DFT results

## SrSi₆N₈ (#44)
DFT-r2SCAN results
temperature coefficient of the band gap at 300 K: -0.69 meV/K
zero-point renormalization of the band gap: -486 meV
band gap renormalization at 300 K: -612 meV
change in band gap from 0 to 300 K: -126 meV
Tr(ε_∞)/3: 4.30

## K2PdF3Br (Amm2)
DFT-PBEsol results
Hill-averaged shear modulus G_H: 10.14 GPa
E_VRH: 26.30 GPa
Poisson's ratio (Hill): 0.296
polycrystalline longitudinal sound velocity: 3.033 km/s
speed of sound (shear waves, polycrystal): 1.631 km/s

## La₆CoIrIn₂ (#139)
DFT-r2SCAN results
electron occupation of the 5d subshell per iridium atom: 7.9
DOS-weighted average of E − E_F over occupied Ir 5d states: -3.47 eV
electron occupation of the 5s subshell per indium atom: 1.3
DOS-weighted average of E − E_F over occupied In 5s states: -4.78 eV
electron occupation of the 5p subshell per indium atom: 2.4
DOS-weighted average of E − E_F over occupied In 5p states: -0.78 eV

## BaYF₅ (#123)
DFT-r2SCAN results
shear modulus μ: 50.3 GPa
tensile modulus: 128 GPa
Poisson ratio: 0.28
density: 5.40 g cm⁻³
incompressibility K: 93.6 GPa
universal anisotropy: 0.13

## CaMn2Co5 (R-3m)
DFT-r2SCAN results
maximum magnetic moment on an individual atom: 3.51 Bohr magnetons
J_s: 0.00 T
magnitude of the spin polarization at the Fermi level: 0.00 %
energy by which FM order is favored over the best competing order: -5 meV per magnetic atom

## ordered Al₀.₅In₀.₅N (#115)
r2SCAN+rVV10 results
remark: doubtful: it includes the strain energy of another functional's geometry
excess enthalpy over a mechanical mixture of F-43m AlN and F-43m InN: 60.75 meV/atom

## FrUZrTe₅ (#51)
r2SCAN+rVV10 results
calculated fundamental gap including spin–orbit effects: 0.00 eV

## AlB2-type ZrB₂
DFT-r2SCAN results
TCR at 300 K: 0.52 % per K
ρ(77 K): 0.25 μΩ·cm
300 K resistivity of a 8 nm line along the most conductive of the three axes: 29 μΩ·cm
electronic mean free path λ at T = 300 K weighted by contribution to the current: 47 nm
Drude momentum relaxation time at 300 K: 46 fs
κ_e (Wiedemann–Franz, 300 K): 140 W m⁻¹ K⁻¹

## Y2Co3Al9 (Cmcm)
DFT-r2SCAN results
bulk modulus B: 120 GPa

## Ni₈PtAs₂ (#8)
DFT-r2SCAN results
g(E_F): 0.83 per eV per atom

## CaLaFeVO₆ (#7)
DFT-r2SCAN results
mean atomic spin moment of iron including its induced spin density: 4.75 Bohr magnetons
mean atomic spin moment of vanadium including its induced spin density: 0.84 Bohr magnetons

## Rb₂Np₃ZrO₁₂ (#166)
DFT-r2SCAN results
magnetization M: 0.0 μB/atom